Crystal  Space group  Functional  Result
K3P (potassium phosphide)  P6_3/mmc, #194  GGA-PBE  unit-cell volume 286.0 Å³; number of atoms in the cell 8
marcasite osmium dinitride  -  HSE  unit cell volume (Z = 2) 53.33 Å³
D019 YMg3  -  r2SCAN+SOC  unit cell volume (Z = 2) 200.5 Å³
breithauptite (nickel antimonide)  P6_3/mmc, #194  r²SCAN  unit cell volume (Z = 2) 68.48 Å³
Pd2TeSe3  C2/m  r2SCAN+rVV10  unit cell volume 504.0 Å³; number of formula units Z 4
Hf2SnS5Se  P3m1, #156  HSE06+D3  volume of the unit cell (Z = 1) 210.6 Å³
Pb2LaTaO6  C2/m, #12  GGA-PBEsol  unit-cell volume 305.2 Å³; number of formula units Z 2
Ti2V3Fe  R-3m, #166  MS1  volume of the unit cell (hexagonal axes) 253.7 Å³; number of formula units Z 3; volume per atom 14.10 Å³
Cu5Mn2(PO4)4(OH)2  P-1  r2SCAN+U  conventional cell volume (31 atoms) 327.7 Å³
ZrTiSe2S2  P3m1  PBE+D3(BJ)  unit-cell volume 253.4 Å³; number of formula units Z 2
Mg2Al2Se5  P-3m1, #164  DFT-LDA  cell volume V (9 atoms) 204.4 Å³
NaLiPdH6  F-43m  r2SCAN+rVV10  cell volume V (Z = 4) 336.2 Å³; volume per atom 9.340 Å³